Computed values

r2SCAN with HSE06 band edges gives Pb vacancy in tetragonal PbTiO3 (P4mm) (in the growth that favours it most) (remark: further charges may be stable) a formation energy (charge +2, Fermi level at VBM) of 3.01 eV, a formation energy (charge 0, Fermi level at VBM) of 3.20 eV and a formation energy (charge -2, Fermi level at VBM) of 3.41 eV.

hybrid DFT (HSE06) gives In5Sb3S3 (Pmm2) (lattice parameters set to In5Sb3Se3 values) a theoretical energy gap of 0.3 eV.